formula & symmetry & functional & unscreened plasma frequency [eV] & root mean square (RMS) electron velocity on the Fermi surface [×10⁵ m/s] & interconnect figure of merit ρλ [×10⁻¹⁶ Ω m²] & lowest Drude plasma frequency [eV] & largest principal value of ω$_{p}$ [eV] & figure of merit ρλ along the optimal transport axis [×10⁻¹⁶ Ω m²] \\
\hline
V$_{2}$MoSi$_{6}$ & C222 & r²SCAN & 2.18 & 2.50 & 30.5 & 1.61 & 2.93 & 19.7 \\
ordered Mg$_{3}$Ga$_{0.5}$Al$_{0.5}$ & Amm2 & r²SCAN & 6.62 & 9.32 & 11.0 & 6.41 & 6.77 & 10.7 \\
Ca2Ag4Al3 & Cmce & r²SCAN & 4.14 & 5.92 & 18.6 & 3.67 & 4.43 & 17.1 \\
Y2AuGe & P21/m & r²SCAN & 3.15 & 3.62 & 19.5 & 1.98 & 4.43 & 10.8 \\
Cr$_{5}$Ge$_{3}$C & P6$_{3}$/mcm & r²SCAN & 1.94 & 1.75 & 24.8 & 1.81 & 2.19 & 19.3 \\
IrAgZn2 & P4/mmm & r²SCAN & 6.52 & 9.65 & 11.3 & 6.20 & 7.10 & 9.68 \\
Sc$_{3}$Ga & Immm & r²SCAN & 3.30 & 3.21 & 15.4 & 2.89 & 3.57 & 14.0 \\
SrHfZn4 & P6/mmm & r²SCAN & 3.90 & 5.61 & 19.0 & 2.08 & 4.54 & 14.4 \\
Sc4NCl6 & Pbam & r²SCAN & 1.71 & 2.49 & 48.5 & 0.49 & 2.88 & 17.4 \\
CaRh$_{2}$Ga$_{2}$ & P4/mbm & r²SCAN & 4.78 & 6.60 & 15.0 & 4.10 & 5.09 & 13.6 \\
La$_{2}$Pd$_{12}$P$_{7}$ & P$\bar{3}$ & r²SCAN & 2.77 & 3.20 & 22.4 & 2.22 & 3.63 & 13.4 \\
Rh$_{3}$Al & I4/mmm & r²SCAN & 3.17 & 2.91 & 16.9 & 3.10 & 3.20 & 16.5 \\
ScNi$_{3}$Ge$_{2}$ & P6/mmm & r²SCAN & 4.30 & 4.16 & 12.4 & 3.22 & 5.90 & 7.66 \\
Fe$_{3}$NiAs$_{4}$ & Pm & r²SCAN & 2.14 & 3.34 & 39.7 & 1.82 & 2.37 & 33.7 \\
YSc$_{2}$ & Cmcm & r²SCAN & 2.78 & 3.05 & 20.2 & 2.20 & 3.42 & 13.5 \\
La$_{2}$AlSn$_{8}$ & P4/mmm & r²SCAN & 5.49 & 8.08 & 14.3 & 4.53 & 5.91 & 13.0 \\
Zr2Fe15Al2 & R-3m & r²SCAN & 3.03 & 2.71 & 18.4 & 2.78 & 3.49 & 15.5 \\
HfNb$_{5}$C$_{6}$ & C2/m & r²SCAN & 5.83 & 6.75 & 10.1 & 5.42 & 6.04 & 9.46 \\
Ca$_{2}$Ni$_{2}$GaC & Immm & r²SCAN & 3.82 & 4.90 & 18.0 & 1.94 & 4.69 & 10.9 \\
AgBi$_{6}$S$_{9}$ & C2/m & r2SCAN+rVV10 & 2.34 & 6.65 & 65.7 & 0.29 & 3.75 & 26.9 \\
La$_{2}$Ag$_{2}$Al$_{3}$ & Cmcm & r²SCAN & 2.39 & 2.75 & 25.8 & 1.94 & 2.74 & 21.6 \\
Sc$_{4}$AuS$_{2}$ & Cmcm & r²SCAN & 2.46 & 3.24 & 28.9 & 1.60 & 3.45 & 16.5 \\
LaY$_{3}$ & P$\bar{6}$m2 & r²SCAN & 2.62 & 2.70 & 21.1 & 2.24 & 2.79 & 19.4 \\
MgGaAl$_{14}$ & Amm2 & r²SCAN & 9.25 & 11.9 & 7.24 & 8.90 & 9.77 & 6.69 \\